Crystal & Space group & Method & Maximum magnitude of the atomic-sphere moment μ(V) [μB] \\
\hline
AgVF5 & C2/c & HSE06 & 0.77 \\